monoclinic Cr4Se5S3 (No. 8) by r2SCAN+rVV10 => unit cell volume 435.4 Å³, number of formula units Z 2
Hf3VCN2 (I4mm) by PBEsol => cell volume V (Z = 2) 175.0 Å³, volume per atom 12.50 Å³
pyrochlore Y2Ti2O7 by HSEsol => cell volume V (88 atoms) 997.9 Å³
orthorhombic AgAlTeS (No. 24) by r2SCAN => unit cell volume (Z = 4) 410.1 Å³